Calculated properties

- Ca2ZnSn [P4/mmm], neutral vacancy on the Ca sublattice, 32-atom supercell, referenced to the pure elements: DFT (PBEsol) energy of formation 1.8 eV
- CuInHf2O6 [R3], neutral In-on-Hf antisite defect (site 1 of 2), 40-atom supercell, referenced to the pure elements: rVV10 energy of formation 5.7 eV
- ScSbO4 [I41md], neutral Sb vacancy, 24-atom cell, from the pure elements: MS-B86bl (remark: doubtful: it includes the strain energy of another functional's geometry) energy of formation 11.7 eV
- ZrTiO4 [I4_1md], neutral vacancy on the O sublattice (next to 2 Ti and 1 Zr), 36-atom supercell, referenced to the pure elements: r2SCAN meta-GGA energy of formation 6.0 eV
- Sr3Lu4O9 [R32], neutral vacancy on the O sublattice, O-rich limit: r2SCAN meta-GGA energy of formation 6.5 eV
- In8PAs6Sb [Fmm2], neutral P-on-As antisite defect (site 1 of 2), 32-atom supercell, referenced to the pure elements: DFT (PBEsol) energy of formation 0.0 eV
- HfCoP [Pnma], neutral vacancy on the P sublattice, 24-atom supercell, referenced to the pure elements: r2SCAN+rVV10 energy of formation 4.7 eV
- AuSnSb [F-43m], neutral Au self-interstitial, 24-atom supercell, referenced to the pure elements: DFT (PBEsol) energy of formation 0.6 eV
- TlHg3Se2 [C2/m], neutral Se vacancy, Se-rich: r2SCAN+rVV10 energy of formation 1.1 eV
- Y3Ni2Zn [P4/mmm], neutral H interstitial, 24-atom cell, from the pure elements: r2SCAN meta-GGA energy of formation -0.5 eV
- In7GaP4As4 [Pmm2], neutral P-on-As antisite defect (next to 4 In), 32-atom supercell, referenced to the pure elements: DFT-LDA (remark: doubtful: it includes the strain energy of another functional's geometry) energy of formation 0.0 eV
- RhCo6Ni2Al3 [Fmmm], neutral N interstitial, 36-atom cell, from the pure elements: DFT (PBEsol) (remark: doubtful: it relaxed to a cell whose proportions differ from the given one's by over 8%) energy of formation -0.5 eV
- Zr2Ti3N5 [Immm], neutral Ti-on-Zr antisite defect, 50-atom supercell, referenced to the pure elements: DFT (PBEsol) energy of formation -0.1 eV
- AcIrCoO6 [P312], neutral Ac self-interstitial, 27-atom supercell, referenced to the pure elements: r2SCAN meta-GGA (remark: doubtful: it includes the strain energy of another functional's geometry) energy of formation -3.6 eV
- CrNi14Ga [P4/mmm], neutral vacancy on the Ni sublattice (site 3 of 5), 32-atom supercell, referenced to the pure elements: GAM (remark: doubtful: it includes the strain energy of another functional's geometry) energy of formation 2.1 eV
- VPd6Sb [P4/mmm], neutral vacancy on the Pd sublattice (next to 8 Pd and 4 Sb), 32-atom supercell, referenced to the pure elements: HSE06 hybrid DFT (remark: doubtful: it includes the strain energy of another functional's geometry) energy of formation 1.2 eV
- VNiP [P-62m], neutral Ni vacancy, 27-atom cell, from the pure elements: HSE06 hybrid DFT (remark: doubtful: it includes the strain energy of another functional's geometry) energy of formation 1.5 eV
- Hf2NiAl3 [P6_3/mmc], neutral vacancy on the Ni sublattice, 36-atom supercell, referenced to the pure elements: DFT (PBEsol) energy of formation 2.7 eV
- Ce4Rh12Si [Im-3m], neutral vacancy on the Rh sublattice (9-fold site), 34-atom supercell, referenced to the pure elements: r2SCAN meta-GGA energy of formation 0.8 eV
- Zr5S2Se8 [C2/m], neutral vacancy on the Se sublattice (site 4 of 4), 30-atom supercell, referenced to the pure elements: PET-OMat-S (machine-learned potential) (remark: doubtful: it includes the strain energy of another functional's geometry) energy of formation 2.7 eV
- CdZnTe2 [P-4m2], neutral vacancy on the Te sublattice, Te-rich limit: r2SCAN+rVV10 energy of formation 2.7 eV
- Sc5CuS8 [F-43m], neutral S vacancy (next to 4 Sc), 28-atom cell, from the pure elements: DFT (PBEsol) energy of formation 4.3 eV
- Ba11In6O3 [I4/mcm], neutral vacancy on the O sublattice, Wyckoff position 8e at (0.25, 0.25, 0.25), O-rich limit: r2SCAN meta-GGA energy of formation 5.9 eV
- ThPb3 [Pm-3m], neutral vacancy on the Th sublattice, Th-rich limit: r2SCAN meta-GGA energy of formation 1.5 eV
- TiAuIn2 [P4/mmm], neutral In-on-Au antisite defect, 32-atom supercell, referenced to the pure elements: r2SCAN+SOC energy of formation 0.6 eV
- Sr2AlNbO6 [Fm-3m], neutral O vacancy, O-rich: r2SCAN meta-GGA energy of formation 6.9 eV
- BaLaAuTe3 [Cmcm], neutral Te-on-Au antisite defect, 36-atom supercell, referenced to the pure elements: DFT (PBEsol) energy of formation 1.5 eV
- Zr8Ga4CN3 [P-3m1], neutral C self-interstitial, 48-atom supercell, referenced to the pure elements: PET-OMat-S (machine-learned potential) energy of formation 1.2 eV
- Zr3Ge3N8 [Imm2], neutral vacancy on the Ge sublattice (5-fold site), 28-atom supercell, referenced to the pure elements: PET-OMAD-S (machine-learned potential) energy of formation 3.2 eV
- Ni3Cu2Ga [Cmmm], neutral vacancy on the Ni sublattice (next to 6 Cu, 2 Ga and 4 Ni), 36-atom supercell, referenced to the pure elements: r2SCAN+rVV10 energy of formation 1.3 eV
- InNbO4 [P2/c], neutral vacancy on the Nb sublattice, Nb-rich limit: r2SCAN meta-GGA energy of formation 15.2 eV